Calculated properties

* Sc<sub>3</sub>RhZn<sub>2</sub> [P4/mmm]: PET-OMat-S (machine-learned potential) unit cell volume 108.7 Å³, number of formula units Z 1
* Na<sub>9</sub>SbP<sub>2</sub> [Immm]: GGA-PBEsol unit-cell volume 537.3 Å³, number of formula units Z 2, volume per atom 22.39 Å³
* MgZrF<sub>6</sub> (magnesium hexafluorozirconate) [R-3]: TM (remark: doubtful: it relaxed to a cell whose proportions differ from the given one's by over 8%) cell volume (hexagonal axes, Z = 3) 317.7 Å³
* PNH<sub>2</sub>Br<sub>3</sub> [P1]: r2SCAN+D4 volume of the conventional unit cell 296.0 Å³, number of atoms in the cell 14, volume per atom 21.14 Å³
* Cd2Zn8Se3S5Te2 [C2]: Stillinger-Weber (force field) unit cell volume 938.0 Å³, number of formula units Z 2, volume per atom 23.45 Å³
* ZrCuGeP [P4/nmm]: GGA-PBEsol unit cell volume (Z = 2) 122.0 Å³, volume per atom 15.25 Å³
* Hf5CuPb3 [P63/mcm]: r²SCAN unit cell volume 380.3 Å³, number of atoms in the cell 18
* Cd<sub>5</sub>HgS<sub>3</sub>Te<sub>3</sub> [P3m1]: r²SCAN volume of the conventional unit cell 363.3 Å³, number of formula units Z 1
* FeSi (iron monosilicide) [P6/mmm]: MACE-MPA-0 (machine-learned potential) volume of the unit cell (Z = 3) 78.92 Å³
* Ta3Mn3Co3AlGa2 [Imm2]: GGA-PBEsol volume of the unit cell (24 atoms) 303.8 Å³, volume per atom 12.66 Å³
* LaAu [Cmcm]: vdW-DF conventional cell volume (8 atoms) 229.3 Å³
* Tl<sub>2</sub>MnCr<sub>2</sub>Se<sub>6</sub> [C2/m]: r²SCAN unit cell volume (Z = 2) 544.1 Å³
* Ca<sub>2</sub>VO<sub>4</sub>F [C2/c]: r²SCAN volume of the unit cell 924.8 Å³, number of formula units Z 8
* Sc3SiS2 [Immm]: r²SCAN unit-cell volume (Z = 2) 224.6 Å³
* SrCa3O12 [C2]: MACE-MPA-0 (machine-learned potential) cell volume 419.0 Å³, number of formula units Z 2, volume per atom 13.09 Å³
* K<sub>3</sub>In<sub>4</sub>Bi<sub>4</sub> [C2/m]: r2SCAN+rVV10 unit-cell volume 760.8 Å³, number of atoms in the cell 22